First-principles data

Crystal, Symmetry, Method, Result
Pu₂MgCl₆, C2/m, r2SCAN+rVV10, mean Mg Bader volume 5.6 Å3; mean Pu Bader volume 22.9 Å3; mean Cl Bader volume 30.5 Å3
Ga₂Cu₂Y₂La, R3̄m, r²SCAN, mean La Bader volume 23.9 Å3; mean Y Bader volume 19.5 Å3; mean Cu Bader volume 21.1 Å3; mean Ga Bader volume 26.9 Å3
Pd₆ScCa, P4/mmm, r²SCAN, mean Ca Bader volume 11.4 Å3; mean Sc Bader volume 9.8 Å3; mean Pd Bader volume 18.3 Å3
InSrF₅, C2/c, r²SCAN, mean Sr Bader volume 17.3 Å3; mean In Bader volume 11.3 Å3; mean F Bader volume 17.8 Å3
SnNiNd, Pnma, r²SCAN, mean Nd Bader volume 20.7 Å3; mean Ni Bader volume 18.4 Å3; mean Sn Bader volume 26.0 Å3
CaPO₃, P2₁/c, r²SCAN, mean Ca Bader volume 12.7 Å3; mean P Bader volume 5.5 Å3; mean O Bader volume 18.9 Å3
YAg2ScO4, P-3m1, r²SCAN, mean Ag Bader volume 22.0 Å3; mean Y Bader volume 12.0 Å3; mean Sc Bader volume 8.9 Å3; mean O Bader volume 14.1 Å3
Ru₅Mg₂B₄, Pbam, r²SCAN, mean Mg Bader volume 4.9 Å3; mean Ru Bader volume 16.3 Å3; mean B Bader volume 8.0 Å3
Ga₃ZnAu₄Ca₂, P4̄m2, r²SCAN, mean Ca Bader volume 14.5 Å3; mean Au Bader volume 26.9 Å3; mean Zn Bader volume 15.5 Å3; mean Ga Bader volume 16.7 Å3
In₂Pd₂Sr, I4/mmm, r²SCAN, mean Sr Bader volume 20.1 Å3; mean Pd Bader volume 25.0 Å3; mean In Bader volume 23.8 Å3
Ir₅LaSi₂, Immm, r²SCAN, mean La Bader volume 18.9 Å3; mean Ir Bader volume 19.0 Å3; mean Si Bader volume 8.1 Å3
VTe (vanadium monotelluride), P4/nmm, r2SCAN+rVV10, mean V Bader volume 13.6 Å3; mean Te Bader volume 37.3 Å3
Ta₂AgS₄, P3̄m1, r2SCAN+rVV10, mean Ag Bader volume 17.5 Å3; mean Ta Bader volume 13.0 Å3; mean S Bader volume 20.9 Å3
GeSi₇O₁₆, P3₁21, r²SCAN, mean Ge Bader volume 7.5 Å3; mean Si Bader volume 2.7 Å3; mean O Bader volume 17.4 Å3
SrFe2IrO6(O2), P-1, r2SCAN+U, mean Sr Bader volume 17.2 Å3; mean Fe Bader volume 8.5 Å3; mean Ir Bader volume 10.5 Å3; mean O Bader volume 12.9 Å3
ZnMgTe₂, Pna2₁, r2SCAN+rVV10, mean Mg Bader volume 7.6 Å3; mean Zn Bader volume 16.9 Å3; mean Te Bader volume 49.2 Å3
TiCe₃Tl₃S₈, R3̄m, r2SCAN+rVV10, mean Tl Bader volume 30.9 Å3; mean Ce Bader volume 20.4 Å3; mean Ti Bader volume 9.5 Å3; mean S Bader volume 30.2 Å3
HfNiCuZn, F-43m, r²SCAN, mean Hf Bader volume 13.2 Å3; mean Ni Bader volume 15.1 Å3; mean Cu Bader volume 14.3 Å3; mean Zn Bader volume 13.3 Å3
AgCu₂YP₂, P3̄m1, r²SCAN, mean Y Bader volume 14.3 Å3; mean Cu Bader volume 12.9 Å3; mean Ag Bader volume 16.9 Å3; mean P Bader volume 20.7 Å3
La₄Ge₂Sb, I4̄2d, r²SCAN, mean La Bader volume 25.3 Å3; mean Ge Bader volume 36.3 Å3; mean Sb Bader volume 41.2 Å3
Nb₃CP, Cmcm, r²SCAN, mean Nb Bader volume 13.7 Å3; mean C Bader volume 11.4 Å3; mean P Bader volume 17.9 Å3
SbSe, P3̄m1, r2SCAN+rVV10, mean Sb Bader volume 26.0 Å3; mean Se Bader volume 30.1 Å3
Sn₆Ga₇, R3̄m, r²SCAN, mean Ga Bader volume 19.3 Å3; mean Sn Bader volume 26.8 Å3
P₃N₃Cl₃F₃, Cmc2₁, r2SCAN+rVV10, mean P Bader volume 3.8 Å3; mean N Bader volume 19.6 Å3; mean Cl Bader volume 31.8 Å3; mean F Bader volume 16.2 Å3